Calculated properties

Formula, Space group, Case, Method, Remark, Result
Ag2S3, "Fdd2, no. 43", -, r2SCAN+SOC, "The undoped crystal's own electrons and holes change the coefficient by 10 μV/K or more up to 10¹⁸ per cm³ at 900 K, and the second set's often at heavier doping and lower temperature too. Those values hang on the gap, and on giving electrons and holes the same relaxation time. r2SCAN usually makes a gap too narrow. HSE06 gives these bands a gap of 1.71 eV", intrinsic σ/τ at 600 K 0.00035 ×10¹⁸ per Ω m s; intrinsic σ/τ at 900 K 0.016 ×10¹⁸ per Ω m s
K12Ga5Ge7H41, "Pm, no. 6", -, hybrid DFT (HSE06), -, calculated band gap 4.0 eV
Ti2GaO, "R3m, no. 160", -, DFT-LDA, -, volume 12 Å^3/atom
SrPuO2I, "P2_1/m, no. 11", -, r2SCAN+rVV10, -, "electron effective mass mn* (density of states) 28 m₀; conduction-band effective DOS at 300 K 3.7e+21 per cm³; energy separation to the next conduction band of the same spin 0.00 eV; m*_DOS,h 31 m₀; effective valence band density of states (300 K) 4.2e+21 per cm³; energy separation to the next valence band of the same spin 0.00 eV"
MgGa2I8(11-1) surface, "C2/m, no. 12", -, r2SCAN+rVV10, -, surface energy per unit area 0.2 J/m^2
RbPt5Ge2(110) surface, "Immm, no. 71", -, DFT (r2SCAN), -, E_vac − EF 3.9 eV
bilayer with CH on top of ZrSe2, -, -, HSE06 with r2SCAN's spin-orbit shift, "unreliable, as it has next to no gap", calculated band gap Eg of ZrSe2 1.08 eV; calculated band gap Eg of CH 4.32 eV
Mo3CrB4, Amm2, -, DFT (r2SCAN), -, density of states at the Fermi level 0.47 per eV per atom
NbWTiC3, "P3m1, no. 156", lattice fixed to that of NbWSiC3, hybrid DFT (HSE06), -, density of states within about 0.2 eV of the Fermi energy 0.277 states/eV per atom
Mg2SnSiN4, "I-42m, no. 121", at 300 kelvin, DFT (r2SCAN), -, third-order force as a percentage of the second-order force for classical thermal displacements 13; four-phonon share of heat-carrying phonon scattering in per cent 2; percentage contribution of tunneling to thermal conductivity 0.00
AgCN (silver cyanide), "R3m, no. 160", -, r2SCAN+rVV10, -, per-atom electron population of the occupied Ag(4d) states 9.7; centre of gravity of the occupied Ag 4d states with respect to the top of the valence band -2.66 eV; per-atom electron population of the occupied C(2p) states 2.5; centre of gravity of the occupied C 2p states with respect to the top of the valence band -3.99 eV; per-atom electron population of the occupied N(2p) states 3.7; centre of gravity of the occupied N 2p states with respect to the top of the valence band -4.29 eV
Ca2Al2SiO7 (C2AS), "Cc, no. 9", -, an estimate of Ce³⁺'s light (r2SCAN+U ΔSCF and a learned potential's force constants), in a strongly distorted host, predicted Stokes shift ΔS of the Ce³⁺ activator 0.33 eV; estimated bandwidth of each component of the Ce³⁺ emission doublet at 300 K 240 meV